Computed values

Task: estimate the r2SCAN+D3(BJ)-ATM result for ScIr2AgB2 [Cmmm].
Answer: volume 13.6 Å³ per atom

Task: estimate the r2SCAN result for Ba$_2$Sr$_5$Au$_4$ [C2/m].
Answer: states at Fermi level with spin-orbit coupling 0.60 per eV per atom

Task: estimate the r2SCAN result for BaIr$_2$In$_3$ [Cmcm].
Answer: field gradient Vzz (Ba) -11.0 ×10²¹ V/m², field gradient's asymmetry (Ba) 0.44, quadrupole coupling size (Ba) 63.0 MHz and highest NQR line (Ba) 32.5 MHz

Task: estimate the r2SCAN+rVV10 result for ZnAl2Se4 [I-4].
Answer: density 4.35 g/cm³, energy above competing phases -28 meV/atom and cohesive energy 3.83 eV/atom
As measured, it has a density of 4.37 g/cm³ (direct experimental density, not x-ray).

Q: What does r2SCAN+U give for ZrVO4 [C2/m]?
A: The electrons per atom (filled shells, Zr 4d) is 1.7, the band centre from the valence band top (filled shells, Zr 4d) is -4.71 eV, the electrons per atom (filled shells, V 3d) is 2.9, the band centre from the valence band top (filled shells, V 3d) is -3.58 eV, the electrons per atom (filled shells, O 2p) is 4.9 and the band centre from the valence band top (filled shells, O 2p) is -3.79 eV.

Q: What does r2SCAN+rVV10 shifted to the HSE06 gap give for C14H32I4P2Se2 [P-1]?
A: The calculated onset above band gap is 0.62 eV, the onset of direct absorption at 10 per μm is 3.46 eV, the direct absorption at 589 nm is 0.00 per μm and the efficiency of an ideal solar cell 0.5 μm thick by direct absorption is 2.8 %.

Q: What does r2SCAN give for BaGeS3 [P21/c]?
A: The density is 3.67 g/cm³, the energy above competing phases is 34 meV/atom and the cohesive energy is 4.26 eV/atom.
In experiments on BaGeS3 (orthorhombic), the density is 3.8 g/cm³.

Task: estimate the r2SCAN+rVV10 result for Tl2U2S5 [Cmce].
Answer: energy above hull 18 meV/atom, cohesive energy 4.92 eV/atom, density 7.73 g/cm³ and formation energy with spin-orbit coupling -1.316 eV/atom

Task: estimate the r2SCAN+rVV10 with HSE06 band edges result for orthorhombic La$_2$TiO$_5$ (001) on cubic AlSb (110).
Answer: valence offset (film less substrate) -2.54 eV and conduction offset (film less substrate) 1.00 eV

Q: What does r2SCAN give for Mg2CuAu9 [P4/mmm]?
A: The states at Fermi level with spin-orbit coupling is 0.31 per eV per atom.

Q: What does r2SCAN give for PbCuF$_5$ [C2/c]?
A: The distance to the next valence band of its spin is 1.02 eV.

Q: What does r2SCAN give for Cs$_2$RbAs [P6$_3$/mmc]?
A: The r2SCAN gap without the coupling is 0.26 eV.

Task: estimate the r2SCAN+D3(BJ)-ATM result for a neutral Ca interstitial in Ca2ZrSnN4 [P2/m] (32-atom cell, from the pure elements).
Answer: defect formation energy 6.66 eV

Q: What does r2SCAN+rVV10 give for VSbSe$_3$ [Pnma]?
A: The energy of formation is -0.66 eV per atom.

Task: estimate the r2SCAN+rVV10 with HSE06 band edges result for Fm-3m LaTe(100) on P63/mmc MoSe2(0001) (remark: this method failed a lab check: a barrier's change between two metals on one substrate).
Answer: electron barrier 0.423 eV and hole barrier 0.978 eV

Q: What does PBEsol give for Co$_3$NiGe$_4$ [Pm]?
A: The density of states within about 0.2 eV of the Fermi level is 0.493 states/eV per atom.